DFT results

According to PBE+D3(BJ), a sheet of VS2 (two layers, parallel, S over V) has a work function of 5.96 eV.

At the r²SCAN level, RuZn3 (Pm-3m) shows a shear modulus of 68 GPa and a Young's modulus of 179 GPa.

At the PBEsol level, Ge2BiSb3Te4Se4 (Cm) shows an energy of formation of -0.09 eV per atom.

At the r²SCAN level, C$_{3}$K$_{2}$N$_{3}$NaS$_{3}$ (R3c, #161) (remark: without LO-TO splitting) shows a top optical phonon of 2137 cm⁻¹.